{"compound": "Cd3MgTe4", "space_group": "Amm2, #38", "method": "PBEsol", "volume of the conventional unit cell [Å³]": 543.4, "number of formula units Z": 2}
{"compound": "As2CsGe2K", "space_group": "P3m1, #156", "method": "r²SCAN", "volume of the conventional unit cell [Å³]": 175.6, "number of atoms in the cell": 6}
{"compound": "Nb4As3P", "space_group": "C2", "method": "PBE", "volume of the unit cell (16 atoms) [Å³]": 276.3}
{"compound": "CO3Sr", "space_group": "Ama2, #40", "method": "LDA", "unit cell volume [Å³]": 257.8, "number of atoms in the cell": 20}
{"compound": "CsF3", "space_group": "R-3m, #166", "method": "PBEsol", "cell volume V (hexagonal axes, Z = 3) [Å³]": 225.8, "volume per atom [Å³]": 18.82}
{"compound": "Cd4SnTe5", "space_group": "R-3m", "method": "PBEsol", "volume of the conventional unit cell (hexagonal axes) [Å³]": 831.5, "number of formula units Z": 3}
{"compound": "Ca2AuGe2", "space_group": "C2/m", "method": "PET-MAD-S 1.6 (machine-learned potential)", "unit-cell volume (Z = 4) [Å³]": 456.3, "volume per atom [Å³]": 22.82}
{"compound": "Ag2Cl4Pd", "space_group": "P21/c, #14", "method": "r²SCAN+rVV10", "unit cell volume (14 atoms) [Å³]": 301.7}
{"compound": "Cs4Cu2Ga2Li4S3Se5", "space_group": "P1, #1", "method": "r²SCAN", "volume of the conventional unit cell [Å³]": 500.6, "number of atoms in the cell": 20, "volume per atom [Å³]": 25.03}
{"compound": "Pt3Ga2", "space_group": "P-3m1", "method": "r²SCAN", "cell volume V (Z = 1) [Å³]": 84.02}
{"compound": "TiNbRu2", "space_group": "P4/mmm", "method": "PBEsol", "cell volume (4 atoms) [Å³]": 58.94}
{"compound": "TaRuIrCo", "space_group": "Pmmm", "method": "PBEsol", "unit cell volume (4 atoms) [Å³]": 54.23, "volume per atom [Å³]": 13.56}